Computed values

Cs2Pt3Se4 in Fmmm by DFT (PBE) → unit cell volume (36 atoms) 1133 Å³
BaFe2SnO6 in P4/mmm by PET-OMat-S (machine-learned potential) → unit cell volume (10 atoms) 123.3 Å³
TiNbC2 in P4/mmm by PET-OMat-S (machine-learned potential) → unit cell volume (4 atoms) 43.43 Å³
In5P2As2Sb in Cm by HISS+SOC → unit cell volume (20 atoms) 557.6 Å³, volume per atom 27.88 Å³
Ti2Sn3O10 in P-42_1m by r2SCAN meta-GGA → unit cell volume 342.7 Å³, number of atoms in the cell 30
CuScS2 in R3m by r2SCAN meta-GGA → unit cell volume (hexagonal axes, Z = 6) 475.7 Å³
Rb2LuSi4O10F in P2_1/m by r2SCAN meta-GGA → unit cell volume (72 atoms) 1098 Å³, volume per atom 15.25 Å³
SrCu(CO3)2 in P-1 by r2SCAN meta-GGA → unit cell volume (10 atoms) 118.5 Å³, volume per atom 11.85 Å³